DFT results

orthorhombic C3Nb2Ta in No. 71 was studied in PW91, where its unit cell volume (Z = 2) equals 135.6 Å³.

Within OFR2, trigonal IrRuSe6Sr in No. 149 is found to have a cell volume of 205.8 Å³ and a number of atoms in the cell of 9.

Within DFT-PBE, orthorhombic MnP is found to have a volume of the conventional unit cell of 95.56 Å³ and a number of formula units Z of 4.

tetragonal La2N2Pt in No. 139 was studied in DFT (r2SCAN), where its cell volume V equals 178.7 Å³, its number of formula units Z equals 2 and its volume per atom equals 17.87 Å³.

hexagonal PdSn in No. 194 was studied in AM05, where its cell volume V (Z = 2) equals 78.85 Å³ and its volume per atom equals 19.71 Å³.

Within DFT (r2SCAN), tetragonal Cu4IrMg2Pt in No. 139 is found to have a cell volume V (16 atoms) of 214.7 Å³.

orthorhombic O6Pb2ScTa in No. 25 was studied in SevenNet-0 (machine-learned potential), where its unit cell volume equals 141.6 Å³, its number of atoms in the cell equals 10 and its volume per atom equals 14.16 Å³.

orthorhombic CuFeO4Si in No. 74 was studied in r2SCAN+U, where its cell volume (28 atoms) equals 279.7 Å³.

Within r2SCAN+rVV10, trigonal O3TeTl2 in No. 147 is found to have a unit-cell volume (Z = 2) of 249.2 Å³ and a volume per atom of 20.77 Å³.

Within DFT-PBE, La2Pt3Bi in R-3m is found to have a conventional cell volume (hexagonal axes, Z = 3) of 405.0 Å³ and a volume per atom of 22.50 Å³.

orthorhombic AuB2Hf2 in No. 65 was studied in PET-OMAD-S (machine-learned potential), where its unit cell volume equals 135.0 Å³, its number of atoms in the cell equals 10 and its volume per atom equals 13.50 Å³.

Mg5Hf3 in I4/mmm was studied in hybrid DFT (HSE06), where its cell volume equals 349.1 Å³ and its number of formula units Z equals 2.

Within rev-vdW-DF2, monoclinic Hg2O4W in No. 15 is found to have a volume of the unit cell (Z = 4) of 462.7 Å³ and a volume per atom of 16.52 Å³.

rhombohedral Al4C5Zr2 in No. 166 was studied in DFT (r2SCAN), where its volume of the unit cell (hexagonal axes) equals 397.0 Å³, its number of formula units Z equals 3 and its volume per atom equals 12.03 Å³.

hexagonal AsHf6Sb2 in No. 189 was studied in PET-OMat-S (machine-learned potential), where its cell volume V equals 190.0 Å³, its number of formula units Z equals 1 and its volume per atom equals 21.11 Å³.

Within r2SCAN0, hexagonal Ge3Ti5 in No. 193 is found to have a volume of the unit cell (16 atoms) of 252.5 Å³ and a volume per atom of 15.78 Å³.

Within rev-vdW-DF2, rhombohedral Ge6HfSe8 in No. 148 is found to have a volume of the conventional unit cell (hexagonal axes, Z = 3) of 1167 Å³.

Within RPBE, B2 CoFe in Pm-3m is found to have a cell volume V (Z = 1) of 23.81 Å³ and a volume per atom of 11.91 Å³.

Within DFT-PBEsol, AgCuIn4 in I422 is found to have a unit cell volume of 245.4 Å³, a number of formula units Z of 2 and a volume per atom of 20.45 Å³.

Within DFT (r2SCAN), monoclinic CoInNi4 in No. 6 is found to have a unit-cell volume of 73.01 Å³ and a number of atoms in the cell of 6.

Within DFT (r2SCAN), rhombohedral Co4GaGe3 in No. 146 is found to have a volume of the conventional unit cell (hexagonal axes) of 293.8 Å³ and a number of atoms in the cell of 24.

monoclinic AsSbSn2Sr in No. 12 was studied in PET-OMAD-S (machine-learned potential), where its unit-cell volume equals 586.8 Å³ and its number of formula units Z equals 4.

SnPtO4 in I41md was studied in SG4, where its unit cell volume equals 275.9 Å³ and its number of atoms in the cell equals 24.

AgMg2InTe4 in I-42m was studied in r2SCANh, where its volume of the conventional unit cell (16 atoms) equals 540.8 Å³ and its volume per atom equals 33.80 Å³.